Q: What does r²SCAN give for tetragonal ordered Sr2YTa0.875Nb0.125O6 (space group I4/m)?
A: The cell volume V is 2261 Å³ and the number of atoms in the cell is 160.